Calculated properties

formula  symmetry  method  result
pyrite-type titanium(IV) oxide  Pa$\bar{3}$  PET-MAD-S 1.6+D3(BJ) (machine-learned potential)  volume of the unit cell 113.6 Å³; number of atoms in the cell 12
D022 tantalum trialuminide  I4/mmm  GGA-PBE  conventional cell volume 127.5 Å³; number of formula units Z 2
lead bismuth oxybromide  Amm2  r2SCAN meta-GGA  cell volume 228.5 Å³; number of atoms in the cell 10
MgZrRu4  F-43m  r2SCAN+rVV10  unit cell volume 380.6 Å³; number of formula units Z 4
ScGe$_2$InTe$_5$  P3m1  DFT-LDA  conventional cell volume 248.3 Å³; number of atoms in the cell 9; volume per atom 27.59 Å³
CaMg2As2  P-3m1  r2SCAN meta-GGA  conventional cell volume (5 atoms) 116.8 Å³
hafnium(IV) telluride  R$\bar{3}$m  rev-vdW-DF2  volume of the conventional unit cell (hexagonal axes) 550.1 Å³; number of formula units Z 6; volume per atom 30.56 Å³
Bi2Hg5Si4F36  R-3  HSE06+D3  conventional cell volume (hexagonal axes) 1896 Å³; number of atoms in the cell 141; volume per atom 13.45 Å³
Pb$_2$FeWO$_6$  Fm$\bar{3}$m  r2SCAN meta-GGA  volume of the unit cell 506.8 Å³; number of formula units Z 4
NaCuC$_2$  P4/mmm  GGA-PBEsol  cell volume 67.79 Å³; number of atoms in the cell 4; volume per atom 16.95 Å³
gold  -  GGA-PBEsol  unit-cell volume 68.04 Å³; number of atoms in the cell 4
CdAl$_4$Sb$_4$S  R3m  r2SCAN meta-GGA  unit cell volume (hexagonal axes) 859.9 Å³; number of formula units Z 3; volume per atom 28.66 Å³
MnIr2  Cmmm  GGA-PBEsol  volume of the unit cell 158.4 Å³; number of atoms in the cell 12
AlIn3Se4  P1  rev-vdW-DF2  unit cell volume 228.7 Å³; number of formula units Z 1; volume per atom 28.59 Å³
HfMoN$_2$  P$\bar{6}$m2  GGA-PBE  unit-cell volume 50.87 Å³; number of formula units Z 1
AuAl4Si  P4/mmm  r2SCAN meta-GGA  cell volume 107.5 Å³; number of atoms in the cell 6
TiAlBr$_2$Cl$_4$  P$\bar{1}$  r2SCAN meta-GGA  unit cell volume (8 atoms) 185.2 Å³
BaZnW$_2$Te$_6$  Cmcm  r2SCAN meta-GGA  cell volume V (40 atoms) 1307 Å³
GeScInSe4  I-4m2  GGA-PBE  cell volume 345.3 Å³; number of formula units Z 2
Ba$_2$Mn$_2$P$_3$H  Cmcm  r2SCAN meta-GGA  conventional cell volume (Z = 4) 748.5 Å³
Ba3Fe4O12  Im-3m  r2SCAN meta-GGA  cell volume (38 atoms) 463.2 Å³
Cs$_3$K$_2$ThP$_3$  C2/m  r2SCAN+rVV10  cell volume V (Z = 4) 1384 Å³
ZnCo3S4  Pmn21  r2SCAN meta-GGA  unit cell volume (Z = 2) 295.8 Å³
CdWN$_2$  P6$_3$/mmc  r2SCAN meta-GGA  unit-cell volume (Z = 2) 90.54 Å³; volume per atom 11.32 Å³